Calculated properties

Formula  Space group  Method  Result
YSc6Os3  #123  DFT (r2SCAN)  volume of the unit cell 213.1 Å³; number of formula units Z 1
HfTiGe2O8  #47  PET-MAD-S 1.6 (machine-learned potential)  unit cell volume 125.2 Å³; number of formula units Z 1; volume per atom 10.43 Å³
ZrAg2Si2  #69  DFT (r2SCAN)  volume of the conventional unit cell (Z = 4) 340.0 Å³
Rh3Ge2  #63  DFT (PBEsol)  volume of the conventional unit cell (Z = 4) 287.8 Å³
MgSe  #136  HSEsol  unit-cell volume (8 atoms) 216.3 Å³
Ag2PtF6  R-3  DFT (PBEsol)  volume of the conventional unit cell (hexagonal axes) 390.4 Å³; number of atoms in the cell 27
Ta2Cu  #123  revPBE  cell volume V 54.96 Å³; number of atoms in the cell 3
CaF2  Fm-3m  r²SCAN+D4  unit cell volume (Z = 4) 160.0 Å³